DFT results

melt-quenched amorphous Ge₀.₃₆P₀.₁₃Te₀.₅₁ / r2SCAN with HSE06's shift (remark: a learned potential made the glass) / optical constant n at 1550 nm 4.474